Calculated properties

We ran r²SCAN+U on Ce1 K2 Nb5 O15 [P4/mbm, no. 127] and found that its effective DOS N_v (T = 300 K) is 9.4e+20 per cm³, its spacing between the uppermost valence band and the next one of like spin is 0.00 eV and its splitting between the highest spin-up and highest spin-down valence states is 1.86 eV.

We ran DFT-r2SCAN on Li7 Np1 S6 [R3, no. 146] and found that its effective DOS N_v (T = 300 K) is 5.7e+20 per cm³, its spacing between the uppermost valence band and the next one of like spin is 0.04 eV and its splitting between the highest spin-up and highest spin-down valence states is 0.51 eV.

We ran r²SCAN+U on Sr3CaMn2Ti2O12 [Cmm2] and found that its effective DOS N_v (T = 300 K) is 1.7e+20 per cm³, its spacing between the uppermost valence band and the next one of like spin is 0.00 eV and its splitting between the highest spin-up and highest spin-down valence states is 0.07 eV.

When K₃CmSi₂O₇ [P6₃/mmc, no. 194] is calculated with DFT-r2SCAN, the effective DOS N_v (T = 300 K) is 5.2e+20 per cm³, the spacing between the uppermost valence band and the next one of like spin is 0.00 eV and the splitting between the highest spin-up and highest spin-down valence states is 0.90 eV.

We ran DFT-r2SCAN on Li2Ce2O2TeSe [P4mm] and found that its effective DOS N_v (T = 300 K) is 6.5e+20 per cm³, its spacing between the uppermost valence band and the next one of like spin is 0.08 eV and its splitting between the highest spin-up and highest spin-down valence states is 1.61 eV.

We ran r²SCAN+U+rVV10 on Cd1 Cl6 Rb1 Ti1 [Cc, no. 9] and found that its effective DOS N_v (T = 300 K) is 5.3e+20 per cm³, its spacing between the uppermost valence band and the next one of like spin is 0.00 eV and its splitting between the highest spin-up and highest spin-down valence states is 1.63 eV.

When La2 Ni1 O6 Os1 [R3̄, no. 148] is calculated with r²SCAN+U, the effective DOS N_v (T = 300 K) is 5.6e+20 per cm³, the spacing between the uppermost valence band and the next one of like spin is 2.04 eV and the splitting between the highest spin-up and highest spin-down valence states is 0.30 eV.

When Ge4 Mg1 Mn2 O12 [C2, no. 5] is calculated with r²SCAN+U, the effective DOS N_v (T = 300 K) is 3.9e+20 per cm³, the spacing between the uppermost valence band and the next one of like spin is 0.39 eV and the splitting between the highest spin-up and highest spin-down valence states is 1.25 eV.